Computed values

* OsSbS (space group P21/c): PBE cell volume 227.6 Å³, number of atoms in the cell 12
* Cs2In2(Te4O10)(TeO3)2 (space group P-1): RPBE cell volume 551.5 Å³, number of formula units Z 1
* Ba(OH)2·H2O (space group Pmn21): r²SCAN+rVV10 cell volume 158.1 Å³, number of atoms in the cell 16
* Pb2HgO2Cl2 (space group C2/m): r²SCAN+rVV10 cell volume (14 atoms) 301.0 Å³
* Y2TeS (space group P63/mmc): LAK cell volume (8 atoms) 206.9 Å³
* NpB12 (space group Fm-3m): PET-OMat-S (machine-learned potential) cell volume (Z = 4) 414.1 Å³, volume per atom 7.964 Å³
* intermetallic Ca5PdPt4 (space group P4/mmm): r2SCAN cell volume 209.4 Å³, number of atoms in the cell 10, volume per atom 20.94 Å³
* Zr2FeGaC (space group P4/mmm): r2SCAN (remark: not the ground state) cell volume 79.02 Å³, number of atoms in the cell 5